| crystal | symmetry | case | method | remark | result |
|---|---|---|---|---|---|
| Y2Ni3GaSi4 | P-4m2 | - | r²SCAN | - | bulk modulus 138 GPa |
| W6Ge | P4/nmm | - | the RPA on formation and cohesion (on r2SCAN's orbitals) | - | formation energy by the RPA 0.05 eV per atom; cohesive energy by the RPA 7.73 eV per atom |
| CsLi2Cu2Br6 | C2/m | - | r2SCAN+U+rVV10 | - | electrons per atom (filled shells, Cs 5p) 6.0; band centre from the Fermi level (filled shells, Cs 5p) -7.34 eV; electrons per atom (filled shells, Cu 3d) 9.7; band centre from the Fermi level (filled shells, Cu 3d) -2.67 eV; electrons per atom (filled shells, Br 4p) 5.6; band centre from the Fermi level (filled shells, Br 4p) -2.34 eV |
| orthorhombic MoO3(100) covered by rhombohedral Ag3AsSe3(11-20) | - | - | r2SCAN+rVV10 | - | work of separation 0.31 J/m²; shortest distance across 2.30 Å; interface dipole -1.50 eV |
| C28H12F4N4O2S2 | P-1 | - | r2SCAN+rVV10 | - | gap slope with pressure 10.7 meV/GPa; calculated gap slope with log volume -0.15 eV; calculated least direct gap slope with log volume -0.24 eV; hydrostatic bulk modulus 13.5 GPa |
| FeCa2O4 | Pbam | - | HSE | - | calculated band gap 0.91 eV |
| Cu9Na | P4/nmm | - | r2SCAN+rVV10 | - | mean surface energy of the equilibrium shape 0.66 J/m²; share of the equilibrium shape on its main form of face 70 %; flatness of the equilibrium shape 4.56; elongation of the equilibrium shape 1; sphericity of the equilibrium shape 0.64; formation energy of a 5 nm particle 0.182 eV per atom |
| Ge0.06Sb0.32Te0.12S0.5 glass | - | - | r2SCAN with HSE06's shift | a learned potential made the glass | refractive index at 1550 nm 2.957 |
| SnPbTe2 | P4/mmm | vacancy-mediated Sn self-diffusion, ion charge: 2, path: the easiest | r2SCAN+rVV10 on a learned potential's paths | - | migration barrier 1.37 eV |
| LiAl2O6H6Br layered double hydroxide | - | - | r2SCAN+rVV10 | - | electron density of states mass 0.49 m_e; effective density of conduction states at 300 K 8.7e+18 per cm³; distance to the next conduction band 0.37 eV; hole mass 5.2 m_e; hole density of states mass 7.8 m_e; effective density of valence states at 300 K 5.5e+20 per cm³ |
| Sn12InPd4 | Im-3 | - | r²SCAN | - | nearest neighbours (Pd–Sn) 2.67 Å; nearest neighbours (In–Sn) 3.56 Å |
| Pd4TaMg | C2/m | - | r²SCAN | - | unscreened plasma energy of free electrons 4.77 eV; least unscreened plasma energy over polarisations 3.76 eV; lowest plasmon 10.17 eV; sunlight absorbed by an opaque piece 40 %; daylight through a 10 nm film 22 %; width of hyperbolic range 0.00 eV |
| Ir2Ru3V3 | Pmmm | 99Ru Mössbauer spectrum | r²SCAN | - | mean isomer shift against Ru metal 0.04 mm/s |
| Ti0.61Hf0.39O2 glass | - | - | r2SCAN+rVV10 | a learned potential made the glass | Cahill-Pohl minimum thermal conductivity at 300 K 1.1 W/(m K); Cahill-Pohl minimum thermal conductivity at high temperature 1.2 W/(m K); longitudinal speed of sound 5.48 km/s; transverse speed of sound 2.88 km/s |
| CuV2Te4 | Pm | - | r²SCAN | - | bulk modulus 51 GPa |
| Y2BC | C2/m | - | r2SCAN+rVV10 | - | bulk modulus 66 GPa |
| pyrochlore Y2Ge2O7 | - | positive charge carriers (holes) | HSE06+SOC | - | highest power factor over relaxation time (300 K) 36 ×10¹⁰ W/(m K² s); highest power factor over relaxation time (600 K) 53 ×10¹⁰ W/(m K² s); highest power factor over relaxation time (900 K) 55 ×10¹⁰ W/(m K² s) |
| BaSrAuZn | Amm2 | - | r²SCAN | - | reflectance (450 nm) 48 %; reflectance (550 nm) 58 %; reflectance (633 nm) 63 %; reflectance (650 nm) 64 % |
| InNb4O6 | P4/mmm | - | r2SCAN, from the Fermi surface | - | mean plasma frequency 3.35 eV |
| Y2RuIn | P4/mmm | - | r²SCAN | - | mean Bader basin volume (Y) 16.2 Å³; mean Bader basin volume (Ru) 28.1 Å³; mean Bader basin volume (In) 32.3 Å³ |
| Ru2CoPt4Cu | P4/mmm | - | r²SCAN | doubtful | volume 14.1 Å³/atom |
| VAg3Cl7 | Cm | - | r2SCAN+U+rVV10 | - | nearest neighbours (V–Cl) 2.24 Å; nearest neighbours (Ag–Cl) 2.49 Å |
| double perovskite UMgBa2O6 | - | - | r²SCAN | - | calculated least direct gap with spin-orbit coupling 2.01 eV |
| Ti4TaRh3 | P4/mmm | - | r²SCAN | - | colour CIELAB (L*) 75; colour CIELAB (a*) 2; colour CIELAB (b*) 1; colour CIELAB (C*) 2 |